Calculated properties

crystal & space group & functional & remark & BTE-calculated LTC along the a axis at room temperature using r2SCAN+U [W/mK] & r2SCAN+U phonon thermal conductivity in the b direction at room temperature from the Boltzmann transport equation [W/mK] & κph ∥ c (300 K, BTE, r2SCAN with Hubbard U) [W/mK] & lattice thermal conductivity along the most conductive direction at room temperature (BTE, r2SCAN+U) [W/mK] & directionally averaged isotopically pure lattice thermal conductivity κ_lat at room temperature from the Boltzmann transport equation with r²SCAN+U [W/mK] \\
\hline
CrAlO3 & R-3 & r2SCAN+U & without scattering by spins & 31.86 & 31.86 & 33.64 & 33.64 & 32.67 \\